Calculated properties

* TiCl3 (P6322): GGA-PBE cell volume 179.5 Å³, number of formula units Z 2
* monoclinic Cs2TlInCl4 (P2/m): PET-OMat-S (machine-learned potential) cell volume 312.2 Å³, number of atoms in the cell 8
* monoclinic RbPaBr5 (C2/c): r2SCAN+rVV10 cell volume 1021 Å³, number of atoms in the cell 28, volume per atom 36.47 Å³
* monoclinic Zr2TiGeO8 (Cm): rigid-ion Morse (force field) (remark: doubtful: it relaxed to a cell whose proportions differ from the given one's by over 8%) cell volume 307.3 Å³, number of atoms in the cell 24
* TiCu2 (Cmmm): GGA-PBEsol cell volume 156.9 Å³, number of atoms in the cell 12
* Na2CdIrCl8 (P2/m): r2SCAN+rVV10 cell volume 286.7 Å³, number of formula units Z 1
* chalcopyrite CGSe: revPBE+D3(BJ) cell volume 345.6 Å³, number of formula units Z 4
* Mg4CuO5 (I4/mmm): LDA cell volume 183.5 Å³, number of formula units Z 2
* tetragonal MgCu2 (I4/mmm): PET-MAD-S 1.6 (machine-learned potential) cell volume 83.20 Å³, number of atoms in the cell 6, volume per atom 13.87 Å³
* tetragonal Ni3Cu (I4/mmm): MEAM (force field) cell volume 89.06 Å³, number of formula units Z 2, volume per atom 11.13 Å³
* rhombohedral bismuth selenide bromide (BiSeBr) (R3m): rev-vdW-DF2 cell volume (hexagonal axes) 289.0 Å³, number of formula units Z 3, volume per atom 32.11 Å³
* trigonal Fe2Co7Pd (P3m1): PET-OMat-S (machine-learned potential) cell volume 115.5 Å³, number of atoms in the cell 10
* trigonal Na4MgTi4Te9 (P3m1): r²SCAN cell volume 499.3 Å³, number of atoms in the cell 18
* monoclinic Sc2MnAlBi (P2_1): r2SCAN+rVV10 cell volume 1727 Å³, number of atoms in the cell 80, volume per atom 21.59 Å³
* Fe3NiP2 (Amm2): r²SCAN cell volume 396.0 Å³, number of formula units Z 6
* triclinic C6H16O14 (P-1): rVV10 cell volume (36 atoms) 265.4 Å³